Computed values

Crystal, Symmetry, Case, Theory, Result
Ca2Cu3Zn14, "R-3m, no. 166", (10-11) surface, r²SCAN, surface energy per unit area 1.1 J/m²
GeRuSe, "Pmn2_1, no. 31", -, r²SCAN, shear modulus 97.3 GPa; modulus of elasticity 237 GPa; Poisson's coefficient ν 0.22; density ρ 8.07 g/cm3; bulk modulus 137 GPa; universal anisotropy index (5G_V/G_R + K_V/K_R − 6) 0.38
La3AuO6, P-1, no spin, r²SCAN, density ρ 6.98 g/cm3; atomization energy per atom 6.06 eV per atom
B2BrI5, "Pm, no. 6", at 2 gigapascals, PET-OMat-S+D3(BJ) (machine-learned potential), lowest optical-branch frequency at the BZ center (negative for an imaginary mode) 33.37 cm⁻¹
Ti4CoCu8Al3, "P4/mmm, no. 123", at 4 gigapascals, EAM (force field), volume per atom 14 A^3/atom
Y2TaPt4Si3, P-4m2, -, r²SCAN, volume per atom 18 A^3/atom
La3ScAg4, "P4/mmm, no. 123", -, r²SCAN, formation energy per atom -0.2 eV per atom
CeAl(BO3)2, R-3, -, r2SCAN+U, magnetic moment on the cerium atom 0.96 μB
beryllium diphosphide (BeP2), "P4_12_12, no. 92", -, r²SCAN, vibrational free energy F_vib at T = 50 K 73 meV per atom; vibrational free energy F_vib at T = 100 K 72 meV per atom; vibrational free energy F_vib at T = 200 K 66 meV per atom; vibrational free energy F_vib at T = 298 K 53 meV per atom; vibrational free energy F_vib at T = 600 K -21 meV per atom; vibrational free energy F_vib at T = 1000 K -174 meV per atom
L12 TaIr3, "Pm-3m, no. 221", T = 600 K, r²SCAN, frequency ω at which the normalized cumulative κ_L reaches 50% 113 cm⁻¹; frequency ω at which the normalized cumulative κ_L reaches 90% 152 cm⁻¹
YAgAu2Al2, "P-3m1, no. 164", -, r²SCAN, Al 3p electron count per atom (filled states) 2.5; E_F-referenced center of mass of the occupied Al 3p partial DOS -3.62 eV
Zr3Ir, "Pm-3n, no. 223", -, PET-OMat-S (machine-learned potential), formation energy per atom -0.5 eV per atom